Calculated properties

| Formula | Symmetry | Method | Result |
|---|---|---|---|
| Al2PtRhTi2 | P-6m2 | LDA | density of states within about 0.2 eV of the Fermi level 0.520 states/eV per atom |
| Ti2MnIr2CoAl2 | P-4m2 | PBEsol | density of states within about 0.2 eV of the Fermi level 0.335 states/eV per atom; shear modulus (Hill average) 117.5 GPa; Young's modulus (Hill average) 299.8 GPa; elastic constant C11 386.9 GPa; elastic constant C12 121.7 GPa; elastic constant C13 159.2 GPa |